Simulation summary

crystal; space group; system; method; remark; result
rhombohedral HfNi4Al3 intermetallic; R-3m; -; r2SCAN; -; "plasma energy ħω_p 4.69 eV; RMS Fermi velocity 4.53 ×10⁵ m/s; ρ0λ product 10.8 ×10⁻¹⁶ Ω m²; ωp,min 4.52 eV; maximum plasma frequency 4.77 eV; product of resistivity and electron mean free path along the most favourable axis 10.5 ×10⁻¹⁶ Ω m²"
rhombohedral thallium chromium plutonium sulfide Tl4CrPu3S8; R-3m; -; r2SCAN+rVV10; -; calculated fundamental gap including spin–orbit effects 0.00 eV
cubic potassium indium plutonium oxide K2InPuO6; Fm-3m; -; r2SCAN+U; -; "(Vxx − Vyy)/Vzz at the O site 0.00; O quadrupolar coupling magnitude 5.06 MHz; highest-frequency O NQR line 1.52 MHz"
monoclinic gallium oxide; -; complex of an O-site vacancy and substitutional Al on the Ga site; PBE0; Al_Ga–v_O(+2) has rearranged away from the named sites; binding energy of the complex ((Al_Ga-V_O)²⁺ formed from Al_Ga⁰ + V_O²⁺, energy released on pairing) 0.04 eV